When K$_{2}$AuI$_{3}$Br$_{2}$ (P$\bar{1}$) is calculated with hybrid DFT (HSE06), the crystallographic density D$_{x}$ is 4.139 g/cm3, the average nearest-neighbour interatomic distance is 2.890 angstrom, the unit-cell parameter a is 6.684 angstrom, the cell parameter along the b axis is 7.321 angstrom, the c-axis length is 7.938 angstrom and the ⟨d$_{NN}$⟩ for I is 2.950 angstrom.
We ran DFT (r2SCAN) on LaVAl$_{2}$ (P$\bar{1}$) and found that its crystallographic density D$_{x}$ is 4.92 g/cm3, its signed distance to the hull of all other phases (positive above) is 95 meV/atom, its E$_{coh}$ is 4.29 eV atom⁻¹ and its total density of states (TDOS) at E$_{F}$ is 0.68 per eV per atom.
We ran DFT (r2SCAN) on Sc$_{2}$CSb (R$\bar{3}$m) and found that its crystallographic density D$_{x}$ is 5.14 g/cm3, its signed distance to the hull of all other phases (positive above) is 18 meV/atom, its E$_{coh}$ is 5.41 eV atom⁻¹ and its total density of states (TDOS) at E$_{F}$ is 0.27 per eV per atom.
We ran DFT (r2SCAN) on LuCuTeSe (P3m1) and found that its crystallographic density D$_{x}$ is 7.36 g/cm3, its signed distance to the hull of all other phases (positive above) is 61 meV/atom and its E$_{coh}$ is 4.41 eV atom⁻¹.
When Nb$_{2}$V$_{5}$Cu$_{3}$ (Pmma) is calculated with DFT (r2SCAN), the crystallographic density D$_{x}$ is 7.53 g/cm3, the signed distance to the hull of all other phases (positive above) is 42 meV/atom, the E$_{coh}$ is 4.79 eV atom⁻¹ and the total density of states (TDOS) at E$_{F}$ is 1.10 per eV per atom.
When Ca$_{3}$AlAs$_{3}$ (Pnma) is calculated with DFT (r2SCAN), the crystallographic density D$_{x}$ is 3.59 g/cm3, the signed distance to the hull of all other phases (positive above) is -30 meV/atom and the E$_{coh}$ is 3.90 eV atom⁻¹.
We ran DFT-PBEsol on SnReF$_{6}$ (R$\bar{3}$) and found that its crystallographic density D$_{x}$ is 5.154 g/cm3, its average nearest-neighbour interatomic distance is 2.012 angstrom, its unit-cell parameter a is 5.507 angstrom, its c-axis length is 15.42 angstrom and its average of the 6 shortest interatomic distances from the Sn site is 2.383 angstrom.
We ran r²SCAN+D4 on C6H8O2N3Cl (P21/c) and found that its crystallographic density D$_{x}$ is 1.60 g/cm3 and its signed distance to the hull of all other phases (positive above) is 214 meV/atom.
We ran r²SCAN+U on K3Mn2O8 (R-3m) and found that its crystallographic density D$_{x}$ is 2.95 g/cm3, its signed distance to the hull of all other phases (positive above) is 43 meV/atom and its total density of states (TDOS) at E$_{F}$ is 0.29 per eV per atom.
When Ta2VSi6 (C222) is calculated with DFT (r2SCAN), the crystallographic density D$_{x}$ is 7.750 g/cm3, the average nearest-neighbour interatomic distance is 2.516 angstrom, the unit-cell parameter a is 4.680 angstrom, the cell parameter along the b axis is 8.213 angstrom, the c-axis length is 6.481 angstrom and the average of the 10 shortest interatomic distances from the Ta site is 2.671 angstrom.
We ran DFT (r2SCAN) on V$_{4}$AuC$_{2}$Sb (P$\bar{6}$m2) and found that its crystallographic density D$_{x}$ is 8.73 g/cm3.
We ran DFT (r2SCAN) on Sc2Ga3N5 (P63mc) and found that its crystallographic density D$_{x}$ is 5.27 g/cm3, its signed distance to the hull of all other phases (positive above) is 123 meV/atom and its E$_{coh}$ is 5.19 eV atom⁻¹.